| formula | symmetry | case | functional | remark | result |
|---|---|---|---|---|---|
| TiScSbO<sub>6</sub> | No. 163 | antimony on the titanium site | r2SCAN with HSE06 band edges | further charges may be stable | luminescence band width at room temperature for capture of a hole by the defect with charge 0 0.63 eV |
| Y2Rh3Ir3B4 | P2/m | - | DFT (r2SCAN) | - | number of electrons in occupied 4d states per Y atom 2.0; E<sub>F</sub>-referenced center of mass of the occupied Y 4d partial DOS -3.09 eV; number of electrons in occupied 4d states per Rh atom 8.2; E<sub>F</sub>-referenced center of mass of the occupied Rh 4d partial DOS -3.30 eV; number of electrons in occupied 5d states per Ir atom 7.8; E<sub>F</sub>-referenced center of mass of the occupied Ir 5d partial DOS -3.72 eV |